First-principles data

With r2SCAN, we obtain for the (1 1 0) facet of Ba2LuAuO4 [P4/mmm, #123] a surface energy per unit area of 0.73 J m⁻².
Calculations on a Ga–In defect pair (Ga_Si–In_Si) in silicon with HSE06 yield a binding energy (Fermi level at the valence band maximum, positive if bound) of 0.98 eV, a binding energy (Fermi level in the middle of the gap, positive if bound) of -0.02 eV, a binding energy (Fermi level at the conduction band minimum, positive if bound) of -0.63 eV and a binding energy (neutral defects, positive if bound) of 0.98 eV.
Calculations on TlInTiF6 [Cm, #8] with r2SCAN+U yield a mean Bader charge on thallium atoms of 0.89 e, a mean Bader charge on indium atoms of 0.97 e, a mean Bader charge on titanium atoms of 2.56 e and a mean Bader charge on fluorine atoms of -0.74 e.
Calculations on the (0 1 0) facet of CuNi3O4 [Cmmm, #65] (CuNiO2 termination above O, from the bulk band edges) with r2SCAN+U yield a surface electron affinity of 3.61 eV.